CaPaF₆ (space group #225) by self-consistent phonons (a learned potential corrected by r2SCAN, on DFT's structure as the potential relaxed it when warm) -> vibrational free energy at 300 K by SCPH in a potential corrected to r2SCAN -13.6 meV per atom, anharmonicity σ at 300 K by SCPH in a potential corrected to r2SCAN 0.293